Simulation summary

| formula | space group | theory | result |
|---|---|---|---|
| CoPtSc2 | P4/mmm, no. 123 | r²SCAN | Co quadrupolar coupling constant CQ (absolute value) 15.8 MHz; highest-frequency Co NQR line 3.39 MHz |
| MgOZr3 | Cmcm, no. 63 | r²SCAN | O quadrupolar coupling constant CQ (absolute value) 0.743 MHz; highest-frequency O NQR line 0.214 MHz |
| AlGa2Ir3 | P4/mmm, no. 123 | r²SCAN | Al quadrupolar coupling constant CQ (absolute value) 0.773 MHz; highest-frequency Al NQR line 0.232 MHz |
| CaGaLa3Si3 | Pmm2, no. 25 | r²SCAN | Ga quadrupolar coupling constant CQ (absolute value) 17.4 MHz; highest-frequency Ga NQR line 8.68 MHz |
| GeIn4Y3 | I4/mcm, no. 140 | r²SCAN | Ge quadrupolar coupling constant CQ (absolute value) 10.1 MHz; highest-frequency Ge NQR line 1.68 MHz |
| NiZnGa2 | Cmcm | r²SCAN | Zn quadrupolar coupling constant CQ (absolute value) 18.5 MHz; highest-frequency Zn NQR line 5.42 MHz; principal component of the electric field gradient at the gallium site -4.36 ×10²¹ V/m²; ηQ(Ga) 0.36; Ga quadrupolar coupling constant CQ (absolute value) 18.0 MHz; highest-frequency Ga NQR line 9.22 MHz |
| BiGaO4Sr | Cmcm, no. 63 | r²SCAN | Bi quadrupolar coupling constant CQ (absolute value) 446 MHz; highest-frequency Bi NQR line 73.0 MHz; principal component of the electric field gradient at the gallium site 10.4 ×10²¹ V/m²; ηQ(Ga) 0.73; Ga quadrupolar coupling constant CQ (absolute value) 43.0 MHz; highest-frequency Ga NQR line 23.4 MHz |
| Hf2N3Zr2 | C2/m, no. 12 | r²SCAN | Zr quadrupolar coupling constant CQ (absolute value) 1.93 MHz; highest-frequency Zr NQR line 0.556 MHz |
| F6InSbZn | P3, no. 143 | r2SCAN+rVV10 | In quadrupolar coupling constant CQ (absolute value) 125 MHz; highest-frequency In NQR line 20.9 MHz; principal component of the electric field gradient at the antimony site -25.2 ×10²¹ V/m²; ηQ(Sb) 0.00; Sb quadrupolar coupling constant CQ (absolute value) 331 MHz; highest-frequency Sb NQR line 99.2 MHz |
| AsNiO2 | R-3m, no. 166 | r2SCAN+U | As quadrupolar coupling constant CQ (absolute value) 2.85 MHz; highest-frequency As NQR line 1.43 MHz; principal component of the electric field gradient at the oxygen site 7.21 ×10²¹ V/m²; ηQ(O) 0.00; O quadrupolar coupling constant CQ (absolute value) 4.46 MHz; highest-frequency O NQR line 1.34 MHz |
| CaCo4Ge2Sn4 | I-42m, no. 121 | r²SCAN | Ge quadrupolar coupling constant CQ (absolute value) 76.0 MHz; highest-frequency Ge NQR line 12.6 MHz |
| CoGeTeO6 | P-31c | r2SCAN+U | Ge quadrupolar coupling constant CQ (absolute value) 11.0 MHz; highest-frequency Ge NQR line 1.83 MHz; principal component of the electric field gradient at the tellurium site 4.50 ×10²¹ V/m²; ηQ(Te) 0.00; principal component of the electric field gradient at the oxygen site -11.9 ×10²¹ V/m²; ηQ(O) 0.63 |
| InMg2Sn | P4/mmm, no. 123 | r²SCAN | In quadrupolar coupling constant CQ (absolute value) 103 MHz; highest-frequency In NQR line 17.2 MHz; principal component of the electric field gradient at the tin site -10.2 ×10²¹ V/m²; ηQ(Sn) 0.00 |
| LaAuZn2Ga | Imm2 | r²SCAN | Ga quadrupolar coupling constant CQ (absolute value) 9.81 MHz; highest-frequency Ga NQR line 5.00 MHz |
| B4H16LiMgRb | Aea2, no. 41 | r²SCAN | Li quadrupolar coupling constant CQ (absolute value) 0.060 MHz; highest-frequency Li NQR line 0.032 MHz; principal component of the electric field gradient at the magnesium site 0.71 ×10²¹ V/m²; ηQ(Mg) 0.74; Mg quadrupolar coupling constant CQ (absolute value) 3.42 MHz; highest-frequency Mg NQR line 0.945 MHz |
| Cu2GeHgS2Se2 | Fmm2, no. 42 | r²SCAN | Ge quadrupolar coupling constant CQ (absolute value) 4.30 MHz; highest-frequency Ge NQR line 0.715 MHz; principal component of the electric field gradient at the selenium site 25.6 ×10²¹ V/m²; ηQ(Se) 0.82; principal component of the electric field gradient at the sulfur site 11.2 ×10²¹ V/m²; ηQ(S) 0.22 |
| CsTlTcCl6 | P-31c | r2SCAN+rVV10 | Cl quadrupolar coupling constant CQ (absolute value) 28.8 MHz; highest-frequency Cl NQR line 14.5 MHz |
| AuZnZr | P63/mmc, no. 194 | r²SCAN | Zn quadrupolar coupling constant CQ (absolute value) 19.6 MHz; highest-frequency Zn NQR line 5.87 MHz |
| AsNaO6Te | P-31c, no. 163 | r²SCAN | O quadrupolar coupling constant CQ (absolute value) 7.34 MHz; highest-frequency O NQR line 1.95 MHz |
| La3PdZn | C2/m, no. 12 | r²SCAN | Zn quadrupolar coupling constant CQ (absolute value) 3.50 MHz; highest-frequency Zn NQR line 0.952 MHz |
| B6Hf2Zr | P6/mmm, no. 191 | r²SCAN | Zr quadrupolar coupling constant CQ (absolute value) 18.4 MHz; highest-frequency Zr NQR line 5.51 MHz; principal component of the electric field gradient at the boron site -0.08 ×10²¹ V/m²; ηQ(B) 0.80; B quadrupolar coupling constant CQ (absolute value) 0.083 MHz; highest-frequency B NQR line 0.046 MHz |